First-principles data

Formula & Symmetry & System & Theory & WF [eV] \\
\hline
Cu2GeS3 & Imm2, no. 44 & (010) facet & r²SCAN & 4.77 \\
kesterite Cu2ZnGeTe4 & - & (001) facet, top layer 2 Te, then CuZn & r²SCAN+rVV10 & 5.48 \\
Zr3Fe2Cu intermetallic & - & film, in (110) orientation,, ~9 Å thick, outermost Cu replaced by Au & r²SCAN & 4.11 \\
Y2Zr3Zn2 intermetallic & R3m, no. 160 & (0001) facet, top layer Zn, then Y & r²SCAN & 3.74 \\
Sc4HfAg3 & P4/mmm & (001) surface, ending in Ag over Sc & r²SCAN & 3.99 \\
NiSn2 intermetallic & Pnma, no. 62 & (010) facet, 8.0 Å thin film & LDA & 4.62 \\
BaScO3 & Pm-3m & (211) surface, ending in 2 O over BaScO & r²SCAN & 5.88 \\
Au2Zn2In & I4/mmm & (101) surface, 10.7 Å film & r²SCAN+D3(BJ)+SOC & 4.27 \\